| crystal | space group | method | result |
|---|---|---|---|
| orthorhombic Y<sub>2</sub>Fe<sub>3</sub>CoB<sub>4</sub> | C222, no. 21 | DFT-PBEsol | unit-cell volume 235.2 Å³; number of formula units Z 2; volume per atom 11.76 Å³ |
| tetragonal WVMoCr | P4mm, no. 99 | DFT-HSE06 | unit cell volume (4 atoms) 55.46 Å³ |
| trigonal Mg<sub>2</sub>Zn<sub>2</sub>S<sub>3</sub>Se | P3m1, no. 156 | PET-OMat-S (machine-learned potential) | cell volume V 180.3 Å³; number of formula units Z 1; volume per atom 22.54 Å³ |
| Hg4CdSe5 | I-4m2 | r2SCAN+rVV10 | cell volume V (20 atoms) 577.6 Å³; volume per atom 28.88 Å³ |
| monoclinic Al<sub>8</sub>Te<sub>2</sub>Se<sub>3</sub>S<sub>3</sub> | Cm, no. 8 | PET-OMAD-S+D3(BJ) (machine-learned potential) | unit-cell volume 755.7 Å³; number of formula units Z 2 |
| monoclinic Ba<sub>2</sub>MgPd<sub>2</sub> | C2/m, no. 12 | DFT-r2SCAN | volume of the conventional unit cell 584.6 Å³; number of atoms in the cell 20 |
| hexagonal Ta<sub>4</sub>AlGeC<sub>2</sub> | P-6m2, no. 187 | PET-OMat-S (machine-learned potential) | volume of the conventional unit cell 115.4 Å³; number of formula units Z 1; volume per atom 14.43 Å³ |
| cubic CaSnF<sub>6</sub> | Fm-3m, no. 225 | PET-MAD-S 1.6 (machine-learned potential) | unit cell volume 599.7 Å³; number of formula units Z 4 |
| rhombohedral In<sub>5</sub>AsSb<sub>4</sub> | R3m, no. 160 | DFT-PBEsol | cell volume V (hexagonal axes) 1000 Å³; number of atoms in the cell 30; volume per atom 33.33 Å³ |
| NbNi | P4/nmm | DFT-HSE06 | unit-cell volume (Z = 2) 57.06 Å³ |
| tetragonal MgHfZrAg | P4mm, no. 99 | DFT-PBEsol | volume of the unit cell 81.49 Å³; number of formula units Z 1 |
| trigonal NbMoSe<sub>3</sub>Te | P3m1, no. 156 | HSE06+D3(BJ) | cell volume 122.7 Å³; number of formula units Z 1 |